Calculated properties

Al2MgO4 spinel by r2SCAN, harmonic, at constant volume -> lattice specific heat at 298 K in the harmonic approximation (r2SCAN) 114.8 J/(mol K) [experiment: heat capacity 113 J/(mol K) (spinel)]